Computed values

Crystal; Theory; Result
junction between LaScO3 and LaY0.25Lu0.75O3, pseudomorphic on Ba0.5Pb0.5HfO3(001); a dielectric-dependent hybrid+SOC; "computed energy gap of LaScO3 6.013 eV; computed energy gap of LaY0.25Lu0.75O3 6.630 eV"
Si/Si0.875Sn0.125 on Si(001); HSE06+SOC; "computed energy gap of Si 1.123 eV; computed energy gap of Si0.875Sn0.125 0.600 eV"